Calculated properties

formula	space group	method	unit cell volume [Å³]	number of atoms in the cell
Sr2TiSnO6	Fm-3m	SevenNet-0 (machine-learned potential)	523.2	40